## Y2VO5 [C2/c]
r2SCAN+U results
C11: 194 GPa
C12: 73.7 GPa
C13: 77.6 GPa
C22: 162 GPa
C23: 21.5 GPa
C33: 186 GPa

## BaMoTeO5F2 [P21/c]
r²SCAN results
C46: -0.2 GPa

## BiCuO3 [P21/c, #14]
r²SCAN results
C11: 77.7 GPa
C12: 27.2 GPa
C13: 33.0 GPa
C22: 105 GPa
C23: 22.3 GPa
C33: 88.4 GPa

## Ca2NbN3 [C2/c, #15]
r²SCAN results
C11: 326 GPa
C12: 73.1 GPa
C13: 83.2 GPa
C22: 116 GPa
C23: 73.8 GPa
C33: 343 GPa

## AuInSe2 [I-42m, #121]
r2SCAN+rVV10 and r2SCAN results
C11: 41.3 GPa
C12: 38.2 GPa
C13: 11.8 GPa
C33: 39.5 GPa
C44: 3.2 GPa
C66: 41.8 GPa

## Ba2Al2Sb3 [C2/m, #12]
r2SCAN+rVV10 results
C11: 66.1 GPa
C12: 16.6 GPa
C13: 18.3 GPa
C22: 54.5 GPa
C23: 40.1 GPa
C33: 52.3 GPa

## NaCaGeO3(OH) [P21]
r²SCAN results
C44: 41.0 GPa
C55: 49.4 GPa
C66: 45.2 GPa
C15: 3.6 GPa
C25: 6.4 GPa
C35: 12.4 GPa

## SbSe [Imm2, #44]
r2SCAN+rVV10 results
C44: 2.4 GPa
C55: 46.1 GPa
C66: 3.1 GPa